Calculated properties

- SrHfxSn1−xO3 (x = 0.5)–LaScO3 heterointerface, pseudomorphic on LaScO3(001): a dielectric-dependent hybrid+SOC (remark: this method failed a lab check: barrier for electrons) CBO (LaScO3 − SrHf0.5Sn0.5O3) 0.0289 eV
- hexagonal NiSn [P6_3/mmc, No. 194]: SOGGA min. optical phonon freq. at Γ (imag. as negative) 143.1 cm-1
- InxGa1−xP (x = 0.246) [F-43m, No. 216], substitutionally disordered alloy: r²SCAN+rVV10 cell volume per atom 21.3 Å^3/atom
- monoclinic Sn3SiS4Se4 [P2/m, No. 10], (100) plane strained biaxially by +0.75%: rev-vdW-DF2 computed band gap Eg 0.46 eV